DFT results

Within r²SCAN, Sr3Zn4Si4 (space group Immm) is found to have a stiffness coefficient c$_{44}$ of 43.2 GPa, a stiffness coefficient c$_{55}$ of 61.6 GPa and a stiffness coefficient c$_{66}$ of 41.3 GPa.

Within r2SCAN with HSE06 band edges, a vacant N site (VN) in thorium nitride fluoride (ThNF) (space group R-3m, No. 166) is found to have a zero-phonon transition energy for hole capture by the q = +1 defect of 1.79 eV, a lattice reorganization energy λ (h⁺ capture, initial q = +1) of 0.56 eV, a mean phonon energy ħω for hole capture at q = +1 of 50 meV, a lower-bound estimate of the Huang–Rhys parameter S for hole trapping in charge state +1 of 11.3, a ΔE$_{b}$ (classical, nonradiative hole capture, q = +1) of 0.67 eV and an emission maximum assuming radiative hole capture by a center of charge +1 of 1.23 eV.

AlRuNb$_{6}$ (space group Pm-3, No. 200) was studied in r²SCAN, where its CIELAB lightness equals 85, its a* coordinate in CIELAB color space equals 1, its b* value equals 4 and its chroma (C*$_{ab}$) equals 5.

Ga$_{5}$MnHf (space group P4/mmm, No. 123) was studied in r²SCAN, where its Hf 5d projected DOS at the Fermi level (states/eV per Hf atom) equals 0.45, its Mn 3d projected DOS at the Fermi level (states/eV per Mn atom) equals 0.56, its Ga 4s projected DOS at the Fermi level (states/eV per Ga atom) equals 0.028 and its Ga 4p projected DOS at the Fermi level (states/eV per Ga atom) equals 0.13.

CoFe$_{3}$ (space group Cmmm, No. 65) was studied in r²SCAN, where its slope of ln(magnetic moment) vs. ln(volume) equals 0.44.

Zn2Mn3O8 (space group Pmn21) was studied in r2SCAN+U shifted to the HSE06 gap, where its photon energy hν at the 1 per micron onset of direct absorption equals 3.40 eV, its computed absorption threshold measured from the band-gap energy equals 0.23 eV, its photon energy hν at the 10 per micron onset of direct absorption equals 3.58 eV, its direct optical absorption coefficient α at λ = 589 nm equals 0.00 per μm and its theoretical maximum power conversion efficiency of a 0.5 μm thick solar cell from direct absorption equals 1.7 %.

the (001) IrRhY surface (space group Imma, No. 74) (half a layer of Rh termination above Y) was studied in r²SCAN, where its work function φ equals 3.7 eV.

Within GGA-PBEsol, Al$_{4}$La (space group I4/mmm, No. 139) is found to have a DOS near E$_{F}$ (about ±0.4 eV) of 0.493 states/eV per atom.